Simulation summary

crystal & symmetry & method & result & measured \\
\hline
tetragonal TiZr2O6 & #136 & r²SCAN & isochoric heat capacity (50 K) 21.6 J/(mol K); isochoric heat capacity (100 K) 65.7 J/(mol K); isochoric heat capacity (200 K) 135.9 J/(mol K); isochoric heat capacity (298 K) 172.8 J/(mol K); isochoric heat capacity (600 K) 208.8 J/(mol K); isochoric heat capacity (1000 K) 218.7 J/(mol K) & - \\
hexagonal Nb3CoS6 & #182 & r²SCAN & isochoric heat capacity (50 K) 31 J/(mol K); isochoric heat capacity (100 K) 99 J/(mol K); isochoric heat capacity (200 K) 185 J/(mol K); isochoric heat capacity (298 K) 217 J/(mol K); isochoric heat capacity (600 K) 241 J/(mol K); isochoric heat capacity (1000 K) 246 J/(mol K) & - \\
monoclinic RuBiSr2O6 & #14 & r²SCAN & isochoric heat capacity (50 K) 51 J/(mol K); isochoric heat capacity (100 K) 111 J/(mol K); isochoric heat capacity (200 K) 181 J/(mol K); isochoric heat capacity (298 K) 211 J/(mol K); isochoric heat capacity (600 K) 238 J/(mol K); isochoric heat capacity (1000 K) 245 J/(mol K) & - \\
hexagonal Zn2CuCa2P3 & #194 & r²SCAN & isochoric heat capacity (50 K) 43.2 J/(mol K); isochoric heat capacity (100 K) 110.4 J/(mol K); isochoric heat capacity (200 K) 166.4 J/(mol K); isochoric heat capacity (298 K) 183.2 J/(mol K); isochoric heat capacity (600 K) 195.2 J/(mol K); isochoric heat capacity (1000 K) 197.6 J/(mol K) & - \\
tetragonal HgCs2O2 & #139 & r²SCAN+rVV10 & isochoric heat capacity (50 K) 63.0 J/(mol K); isochoric heat capacity (100 K) 88.5 J/(mol K); isochoric heat capacity (200 K) 105.5 J/(mol K); isochoric heat capacity (298 K) 113.5 J/(mol K); isochoric heat capacity (600 K) 121.0 J/(mol K); isochoric heat capacity (1000 K) 123.5 J/(mol K) & - \\
trigonal ZnMg2Sb2 & #156 & r²SCAN & isochoric heat capacity (50 K) 51.5 J/(mol K); isochoric heat capacity (100 K) 90.0 J/(mol K); isochoric heat capacity (200 K) 113.5 J/(mol K); isochoric heat capacity (298 K) 119.5 J/(mol K); isochoric heat capacity (600 K) 123.5 J/(mol K); isochoric heat capacity (1000 K) 124.0 J/(mol K) & - \\
triclinic CuAgF3 & #2 & r²SCAN & isochoric heat capacity (50 K) 36.0 J/(mol K); isochoric heat capacity (100 K) 69.0 J/(mol K); isochoric heat capacity (200 K) 100.0 J/(mol K); isochoric heat capacity (298 K) 111.5 J/(mol K); isochoric heat capacity (600 K) 121.0 J/(mol K); isochoric heat capacity (1000 K) 123.5 J/(mol K) & - \\
rhombohedral Au3Rb2FrSb2 & #166 & r²SCAN+rVV10 & isochoric heat capacity (50 K) 137.6 J/(mol K); isochoric heat capacity (100 K) 176.0 J/(mol K); isochoric heat capacity (200 K) 192.8 J/(mol K); isochoric heat capacity (298 K) 196.8 J/(mol K); isochoric heat capacity (600 K) 198.4 J/(mol K); isochoric heat capacity (1000 K) 199.2 J/(mol K) & - \\
tetragonal MgNaSb & #129 & r²SCAN+rVV10 & isochoric heat capacity (50 K) 27.9 J/(mol K); isochoric heat capacity (100 K) 51.9 J/(mol K); isochoric heat capacity (200 K) 67.2 J/(mol K); isochoric heat capacity (298 K) 71.1 J/(mol K); isochoric heat capacity (600 K) 73.8 J/(mol K); isochoric heat capacity (1000 K) 74.4 J/(mol K) & - \\
monoclinic In2YLaSe4 & #10 & r²SCAN+rVV10 & isochoric heat capacity (50 K) 106.4 J/(mol K); isochoric heat capacity (100 K) 163.2 J/(mol K); isochoric heat capacity (200 K) 188.8 J/(mol K); isochoric heat capacity (298 K) 194.4 J/(mol K); isochoric heat capacity (600 K) 198.4 J/(mol K); isochoric heat capacity (1000 K) 199.2 J/(mol K) & - \\
monoclinic CuSeO4 & #11 & r²SCAN & isochoric heat capacity (50 K) 19.8 J/(mol K); isochoric heat capacity (100 K) 49.8 J/(mol K); isochoric heat capacity (200 K) 88.8 J/(mol K); isochoric heat capacity (298 K) 110.4 J/(mol K); isochoric heat capacity (600 K) 136.2 J/(mol K); isochoric heat capacity (1000 K) 144.0 J/(mol K) & - \\
tetragonal Co3Fe2 & #139 & r²SCAN & isochoric heat capacity (50 K) 12.0 J/(mol K); isochoric heat capacity (100 K) 55.0 J/(mol K); isochoric heat capacity (200 K) 99.0 J/(mol K); isochoric heat capacity (298 K) 112.0 J/(mol K); isochoric heat capacity (600 K) 121.5 J/(mol K); isochoric heat capacity (1000 K) 123.5 J/(mol K) & - \\
trigonal BaSb2O6 & #162 & r²SCAN & isochoric heat capacity (50 K) 34.2 J/(mol K); isochoric heat capacity (100 K) 72.9 J/(mol K); isochoric heat capacity (200 K) 131.4 J/(mol K); isochoric heat capacity (298 K) 167.4 J/(mol K); isochoric heat capacity (600 K) 207.0 J/(mol K); isochoric heat capacity (1000 K) 217.8 J/(mol K) & - \\
γ-TiH & #131 & r²SCAN & isochoric heat capacity (50 K) 4.2 J/(mol K); isochoric heat capacity (100 K) 13.4 J/(mol K); isochoric heat capacity (200 K) 21.0 J/(mol K); isochoric heat capacity (298 K) 24.6 J/(mol K); isochoric heat capacity (600 K) 35.6 J/(mol K); isochoric heat capacity (1000 K) 43.2 J/(mol K) & - \\
triclinic Sr2Sc2B4O11 & #2 & r²SCAN & isochoric heat capacity (50 K) 49 J/(mol K); isochoric heat capacity (100 K) 133 J/(mol K); isochoric heat capacity (200 K) 243 J/(mol K); isochoric heat capacity (298 K) 308 J/(mol K); isochoric heat capacity (600 K) 403 J/(mol K); isochoric heat capacity (1000 K) 443 J/(mol K) & - \\
monoclinic Mg3Ba2F10 & #12 & r²SCAN & isochoric heat capacity (50 K) 60 J/(mol K); isochoric heat capacity (100 K) 153 J/(mol K); isochoric heat capacity (200 K) 270 J/(mol K); isochoric heat capacity (298 K) 318 J/(mol K); isochoric heat capacity (600 K) 358 J/(mol K); isochoric heat capacity (1000 K) 369 J/(mol K) & - \\
Zn2GaCr3Se8 & R-3m & r²SCAN & isochoric heat capacity (50 K) 92 J/(mol K); isochoric heat capacity (100 K) 217 J/(mol K); isochoric heat capacity (200 K) 304 J/(mol K); isochoric heat capacity (298 K) 328 J/(mol K); isochoric heat capacity (600 K) 343 J/(mol K); isochoric heat capacity (1000 K) 347 J/(mol K) & - \\
monoclinic Cu2Sr2TeO6Br2 & #14 & r²SCAN & isochoric heat capacity (50 K) 75 J/(mol K); isochoric heat capacity (100 K) 146 J/(mol K); isochoric heat capacity (200 K) 225 J/(mol K); isochoric heat capacity (298 K) 265 J/(mol K); isochoric heat capacity (600 K) 307 J/(mol K); isochoric heat capacity (1000 K) 317 J/(mol K) & - \\
M'-TaErO4 & - & r²SCAN & isochoric heat capacity (50 K) 19.2 J/(mol K); isochoric heat capacity (100 K) 49.2 J/(mol K); isochoric heat capacity (200 K) 90.0 J/(mol K); isochoric heat capacity (298 K) 113.4 J/(mol K); isochoric heat capacity (600 K) 138.0 J/(mol K); isochoric heat capacity (1000 K) 145.2 J/(mol K) & - \\
Sc2Te3 & P-31c & r²SCAN+rVV10 & isochoric heat capacity (50 K) 50.0 J/(mol K); isochoric heat capacity (100 K) 90.5 J/(mol K); isochoric heat capacity (200 K) 114.0 J/(mol K); isochoric heat capacity (298 K) 119.5 J/(mol K); isochoric heat capacity (600 K) 123.5 J/(mol K); isochoric heat capacity (1000 K) 124.0 J/(mol K) & - \\
Mn2RhSe4 & Cm & r²SCAN & isochoric heat capacity (50 K) 57.4 J/(mol K); isochoric heat capacity (100 K) 119.7 J/(mol K); isochoric heat capacity (200 K) 157.5 J/(mol K); isochoric heat capacity (298 K) 166.6 J/(mol K); isochoric heat capacity (600 K) 172.2 J/(mol K); isochoric heat capacity (1000 K) 173.6 J/(mol K) & - \\
orthorhombic AlScMnS4 & #74 & r²SCAN & isochoric heat capacity (50 K) 30.1 J/(mol K); isochoric heat capacity (100 K) 82.6 J/(mol K); isochoric heat capacity (200 K) 136.5 J/(mol K); isochoric heat capacity (298 K) 155.4 J/(mol K); isochoric heat capacity (600 K) 169.4 J/(mol K); isochoric heat capacity (1000 K) 172.9 J/(mol K) & - \\
monoclinic BaNiSe2O6 & #15 & r²SCAN+U & isochoric heat capacity (50 K) 54 J/(mol K); isochoric heat capacity (100 K) 106 J/(mol K); isochoric heat capacity (200 K) 162 J/(mol K); isochoric heat capacity (298 K) 193 J/(mol K); isochoric heat capacity (600 K) 230 J/(mol K); isochoric heat capacity (1000 K) 242 J/(mol K) & - \\
cubic Sr4Sb6O19 & #197 & r²SCAN & isochoric heat capacity (50 K) 93 J/(mol K); isochoric heat capacity (100 K) 229 J/(mol K); isochoric heat capacity (200 K) 429 J/(mol K); isochoric heat capacity (298 K) 542 J/(mol K); isochoric heat capacity (600 K) 667 J/(mol K); isochoric heat capacity (1000 K) 702 J/(mol K) & - \\
Mn2TiO4 & P4322 & r²SCAN+U & isochoric heat capacity (50 K) 17.5 J/(mol K); isochoric heat capacity (100 K) 54.6 J/(mol K); isochoric heat capacity (200 K) 110.6 J/(mol K); isochoric heat capacity (298 K) 137.9 J/(mol K); isochoric heat capacity (600 K) 163.8 J/(mol K); isochoric heat capacity (1000 K) 170.8 J/(mol K) & Mn2TiO4 (phase not stated): heat capacity 144.59 J/(mol K) (298 K) \\
trigonal NiGeF6 & #163 & r²SCAN+U & isochoric heat capacity (50 K) 20.8 J/(mol K); isochoric heat capacity (100 K) 64.8 J/(mol K); isochoric heat capacity (200 K) 128.0 J/(mol K); isochoric heat capacity (298 K) 158.4 J/(mol K); isochoric heat capacity (600 K) 187.2 J/(mol K); isochoric heat capacity (1000 K) 195.2 J/(mol K) & - \\
monoclinic TiSe3 & #11 & r²SCAN+rVV10 & isochoric heat capacity (50 K) 31.6 J/(mol K); isochoric heat capacity (100 K) 63.6 J/(mol K); isochoric heat capacity (200 K) 86.8 J/(mol K); isochoric heat capacity (298 K) 93.6 J/(mol K); isochoric heat capacity (600 K) 98.0 J/(mol K); isochoric heat capacity (1000 K) 99.2 J/(mol K) & - \\
TbCoO3 & Pnma & r²SCAN+U & isochoric heat capacity (50 K) 12.0 J/(mol K); isochoric heat capacity (100 K) 33.5 J/(mol K); isochoric heat capacity (200 K) 71.5 J/(mol K); isochoric heat capacity (298 K) 93.5 J/(mol K); isochoric heat capacity (600 K) 115.0 J/(mol K); isochoric heat capacity (1000 K) 121.0 J/(mol K) & - \\
majindeite (Mo3Mg2O8) & - & r²SCAN+U & isochoric heat capacity (50 K) 16 J/(mol K); isochoric heat capacity (100 K) 65 J/(mol K); isochoric heat capacity (200 K) 169 J/(mol K); isochoric heat capacity (298 K) 231 J/(mol K) & - \\
orthorhombic TiCr2O5 & #63 & r²SCAN+U & isochoric heat capacity (50 K) 8.0 J/(mol K); isochoric heat capacity (100 K) 40.0 J/(mol K); isochoric heat capacity (200 K) 104.8 J/(mol K); isochoric heat capacity (298 K) 142.4 J/(mol K); isochoric heat capacity (600 K) 181.6 J/(mol K); isochoric heat capacity (1000 K) 192.8 J/(mol K) & - \\
spinel Cu2GeO4 & I41/amd & r²SCAN & isochoric heat capacity (50 K) 19.6 J/(mol K); isochoric heat capacity (100 K) 55.3 J/(mol K); isochoric heat capacity (200 K) 104.3 J/(mol K); isochoric heat capacity (298 K) 131.6 J/(mol K); isochoric heat capacity (600 K) 161.0 J/(mol K); isochoric heat capacity (1000 K) 169.4 J/(mol K) & - \\
orthorhombic BaBAsS4 & #62 & r²SCAN+rVV10 & isochoric heat capacity (50 K) 49.0 J/(mol K); isochoric heat capacity (100 K) 91.0 J/(mol K); isochoric heat capacity (200 K) 130.2 J/(mol K); isochoric heat capacity (298 K) 147.0 J/(mol K); isochoric heat capacity (600 K) 165.2 J/(mol K); isochoric heat capacity (1000 K) 170.8 J/(mol K) & - \\